Q: What does r²SCAN give for KMgAsO₄ (P2₁)?
A: The conventional cell volume (28 atoms) is 437.4 Å³ and the volume per atom is 15.62 Å³.

Task: estimate the r²SCAN result for NaCd2SbTe (P-3m1).
Answer: cell volume V 303.6 Å³, number of atoms in the cell 10 and volume per atom 30.36 Å³